With r²SCAN+rVV10, we obtain for Sr2In3Bi3 (space group Pmmm, orthorhombic) an average Bader volume of Sr of 19.7 Å3, an average Bader volume of In of 29.9 Å3 and an average Bader volume of Bi of 37.2 Å3.